Calculated properties

| Compound | Space group | Case | Functional | Remark | Result | experiment |
|---|---|---|---|---|---|---|
| Sn$_{2}$InPd$_{2}$RhY$_{3}$ | Amm2 | - | PBEsol+DMFT | - | Sommerfeld coefficient γ 10.899 mJ/(mol K²) | - |
| MoTa$_{4}$S$_{8}$ | P6$_{3}$/mmc | - | r²SCAN | - | E_above_hull 0.0 meV per atom; cohesive energy 5.90 eV atom⁻¹; DOS(E$_{F}$) 0.13 per eV per atom; Sommerfeld parameter γ from the bare DOS at E$_{F}$ 4.0 mJ/(mol K²); mass per unit volume 7.54 g/cc; energy of formation including the spin-orbit interaction -1.192 eV atom⁻¹ | - |
| Hf$_{8}$C$_{4}$ON$_{3}$ | R-3m | - | r²SCAN | - | E_above_hull 32 meV per atom; cohesive energy 7.81 eV atom⁻¹; DOS(E$_{F}$) 0.18 per eV per atom; Sommerfeld parameter γ from the bare DOS at E$_{F}$ 6.9 mJ/(mol K²); mass per unit volume 13.18 g/cc; energy of formation including the spin-orbit interaction -1.643 eV atom⁻¹ | - |
| Zr2Mn3Fe | C2 | - | r²SCAN | - | E_above_hull 74 meV per atom; cohesive energy 4.39 eV atom⁻¹; DOS(E$_{F}$) 0.98 per eV per atom; Sommerfeld parameter γ from the bare DOS at E$_{F}$ 13.80 mJ/(mol K²); mass per unit volume 7.02 g/cc | - |
| SnRh$_{2}$Ba | R-3m | - | r²SCAN | - | cohesive energy 4.54 eV atom⁻¹; DOS(E$_{F}$) 0.70 per eV per atom; Sommerfeld parameter γ from the bare DOS at E$_{F}$ 6.56 mJ/(mol K²); mass per unit volume 7.57 g/cc; energy of formation including the spin-orbit interaction -0.493 eV atom⁻¹ | - |
| HfBi | Pmmn | - | r2SCAN+rVV10 | - | E_above_hull 30 meV per atom; cohesive energy 4.87 eV atom⁻¹; DOS(E$_{F}$) 0.38 per eV per atom; Sommerfeld parameter γ from the bare DOS at E$_{F}$ 1.80 mJ/(mol K²); mass per unit volume 11.98 g/cc; energy of formation including the spin-orbit interaction -0.249 eV atom⁻¹ | - |
| AlTiLaGe$_{2}$ | I-4m2 | - | r²SCAN | - | E_above_hull 85 meV per atom; cohesive energy 4.67 eV atom⁻¹; DOS(E$_{F}$) 0.51 per eV per atom; Sommerfeld parameter γ from the bare DOS at E$_{F}$ 6.00 mJ/(mol K²); mass per unit volume 5.87 g/cc | - |
| rock-salt YS | Fm-3m | - | PET-OMAD-S (machine-learned potential) | - | isotropically averaged linear thermal expansion coefficient (TEC) at 300 K 11.68 ppm/K; overall Grueneisen parameter (T = 300 K) 1.812; constant-pressure heat capacity at 300 K 46.44 J/(mol K); standard entropy at 298.15 K 58.60 J/(mol K) | - |
| PdGdGe | Pmmn | - | r²SCAN | - | E_above_hull 0.0 meV per atom; cohesive energy 5.00 eV atom⁻¹; DOS(E$_{F}$) 0.31 per eV per atom; Sommerfeld parameter γ from the bare DOS at E$_{F}$ 2.22 mJ/(mol K²); mass per unit volume 9.38 g/cc | - |
| TaNbFe2 | Fm-3m | - | r²SCAN | - | E_above_hull 73 meV per atom; cohesive energy 5.92 eV atom⁻¹; DOS(E$_{F}$) 0.70 per eV per atom; Sommerfeld parameter γ from the bare DOS at E$_{F}$ 6.60 mJ/(mol K²); mass per unit volume 11.07 g/cc; energy of formation including the spin-orbit interaction 0.002 eV atom⁻¹ | - |
| 3R beta-CuCNS | - | - | r²SCAN | - | standard entropy at 298.15 K 104.12 J/(mol K) | - |
| V$_{2}$Ti$_{2}$SiGe | I4mm | - | PBEsol+DMFT | - | Sommerfeld coefficient γ 9.282 mJ/(mol K²) | - |
| zirconium hafnium tantalum oxide glass (Hf/(Zr+Hf+Ta) = 0.25, Ta/(Zr+Hf+Ta) = 0.08) | - | - | r2SCAN+rVV10 | a learned potential made the glass | vibrational entropy S$_{vib}$ at 300 K 2.33 k_B per atom; zero-point vibrational energy (ZPVE) 68.3 meV per atom | - |
| Ru$_{5}$Mn | P2/m | - | PBEsol+DMFT | - | Sommerfeld coefficient γ 37.242 mJ/(mol K²) | - |
| PdCaTe | P6$_{3}$/mmc | - | r²SCAN | - | E_above_hull 79 meV per atom; cohesive energy 4.02 eV atom⁻¹; DOS(E$_{F}$) 0.004 per eV per atom; Sommerfeld parameter γ from the bare DOS at E$_{F}$ 0.027 mJ/(mol K²); mass per unit volume 6.29 g/cc; energy of formation including the spin-orbit interaction -1.194 eV atom⁻¹ | - |
| rock-salt TiC | Fm-3m | - | PBEsol | - | isotropically averaged linear thermal expansion coefficient (TEC) at 300 K 5.485 ppm/K; overall Grueneisen parameter (T = 300 K) 1.541; constant-pressure heat capacity at 300 K 34.22 J/(mol K); standard entropy at 298.15 K 24.08 J/(mol K) | linear thermal expansion coefficient = 7.6 10⁻⁶/K (CVD fiber), heat capacity = 33.51 J/(mol K) (298 K), standard entropy = 24.3 J/(mol K) (B1, 298 K) |
| InPtNb$_{6}$ | Pm-3 | - | r²SCAN | - | E_above_hull 35 meV per atom; cohesive energy 6.08 eV atom⁻¹; DOS(E$_{F}$) 1.54 per eV per atom; Sommerfeld parameter γ from the bare DOS at E$_{F}$ 28.96 mJ/(mol K²); mass per unit volume 10.04 g/cc; energy of formation including the spin-orbit interaction -0.253 eV atom⁻¹ | - |
| CeCm3N4 | Cmmm | - | r²SCAN | - | E_above_hull 4 meV per atom; cohesive energy 5.91 eV atom⁻¹; DOS(E$_{F}$) 0.46 per eV per atom; Sommerfeld parameter γ from the bare DOS at E$_{F}$ 1.30 ×10⁻⁴ k_B/K per atom; mass per unit volume 12.14 g/cc; M$_{tot}$ 0.00 μB per formula unit | - |
| Al$_{5}$Cu$_{2}$Ag$_{2}$Rh | Cm | - | PBEsol+DMFT | - | Sommerfeld coefficient γ 6.55 mJ/(mol K²) | - |
| Pt$_{6}$Ti$_{2}$B | Fm-3m | - | PBEsol+DMFT | - | Sommerfeld coefficient γ 55.269 mJ/(mol K²) | - |
| Ru$_{2}$MoNb$_{5}$ | I4/mmm | - | r²SCAN | - | E_above_hull 3 meV per atom; cohesive energy 6.56 eV atom⁻¹; DOS(E$_{F}$) 0.56 per eV per atom; Sommerfeld parameter γ from the bare DOS at E$_{F}$ 10.48 mJ/(mol K²); mass per unit volume 9.63 g/cc | - |
| Ru$_{2}$TiCN$_{2}$ | Cm | on the lattice of TiMo2CN2 | PBEsol+DMFT | - | Sommerfeld coefficient γ 10.644 mJ/(mol K²) | - |
| TaMo$_{2}$W | P4/mmm | - | r²SCAN | - | lowest optical-branch frequency at the BZ center (negative for an imaginary mode) 114.1 1/cm; isotropically averaged linear thermal expansion coefficient (TEC) at 300 K 4.720 ppm/K; linear thermal expansivity normal to the c-axis at 300 K 4.446 ppm/K; linear expansion coefficient α$_{∥c}$ at 300 K 5.270 ppm/K; overall Grueneisen parameter (T = 300 K) 1.578; constant-pressure heat capacity at 300 K 95.04 J/(mol K) | - |
| SnInNi$_{3}$Se$_{2}$ | R-3m | - | r²SCAN | - | E_above_hull 64 meV per atom; cohesive energy 3.85 eV atom⁻¹; DOS(E$_{F}$) 0.49 per eV per atom; Sommerfeld parameter γ from the bare DOS at E$_{F}$ 7.98 mJ/(mol K²); mass per unit volume 7.88 g/cc; energy of formation including the spin-orbit interaction -0.323 eV atom⁻¹ | - |
| Sn$_{4}$Cu$_{4}$Tm$_{3}$ | C2/m | - | r²SCAN | 4f levels left out | E_above_hull 25 meV per atom; DOS(E$_{F}$) 0.21 per eV per atom; Sommerfeld parameter γ from the bare DOS at E$_{F}$ 5.4 mJ/(mol K²); mass per unit volume 9.36 g/cc; energy of formation including the spin-orbit interaction -0.529 eV atom⁻¹ | - |
| TiBa$_{2}$S$_{4}$ | Pnma | - | r2SCAN+rVV10 | - | entropy of lattice vibrations at 50 K 40.6 J/(mol K); entropy of lattice vibrations at 100 K 102.2 J/(mol K); entropy of lattice vibrations at 200 K 191.8 J/(mol K); entropy of lattice vibrations at 298 K 253.4 J/(mol K); entropy of lattice vibrations at 600 K 368.9 J/(mol K); entropy of lattice vibrations at 1000 K 457.1 J/(mol K) | - |
| Au$_{2}$Ba$_{2}$Ge | C2/m | - | r²SCAN | - | E_above_hull 46 meV per atom; cohesive energy 3.69 eV atom⁻¹; DOS(E$_{F}$) 0.37 per eV per atom; Sommerfeld parameter γ from the bare DOS at E$_{F}$ 4.40 mJ/(mol K²); mass per unit volume 7.98 g/cc; energy of formation including the spin-orbit interaction -0.731 eV atom⁻¹ | - |
| CuRuY$_{2}$ | Fm-3m | - | r²SCAN | - | E_above_hull 10 meV per atom; cohesive energy 4.91 eV atom⁻¹; DOS(E$_{F}$) 0.54 per eV per atom; Sommerfeld parameter γ from the bare DOS at E$_{F}$ 5.04 mJ/(mol K²); mass per unit volume 7.09 g/cc | - |
| Ir$_{6}$CoRu | P4/mmm | - | PBEsol+DMFT | - | Sommerfeld coefficient γ 22.416 mJ/(mol K²) | - |
| Au$_{8}$Mg$_{3}$ | C2/m | - | r²SCAN | - | E_above_hull 3 meV per atom; cohesive energy 3.38 eV atom⁻¹; DOS(E$_{F}$) 0.26 per eV per atom; Sommerfeld parameter γ from the bare DOS at E$_{F}$ 6.7 mJ/(mol K²); mass per unit volume 14.38 g/cc; energy of formation including the spin-orbit interaction -0.432 eV atom⁻¹ | - |
| VCrS$_{3}$ | P2$_{1}$/m | - | r²SCAN | - | entropy of lattice vibrations at 50 K 5.5 J/(mol K); entropy of lattice vibrations at 100 K 26.5 J/(mol K); entropy of lattice vibrations at 200 K 77.5 J/(mol K); entropy of lattice vibrations at 298 K 118.5 J/(mol K); entropy of lattice vibrations at 600 K 199.5 J/(mol K); entropy of lattice vibrations at 1000 K 262.0 J/(mol K) | - |
| AlZnY$_{4}$ | P4/mmm | - | r²SCAN | - | E_above_hull 37 meV per atom; cohesive energy 3.86 eV atom⁻¹; DOS(E$_{F}$) 0.57 per eV per atom; Sommerfeld parameter γ from the bare DOS at E$_{F}$ 8.04 mJ/(mol K²); mass per unit volume 4.64 g/cc | - |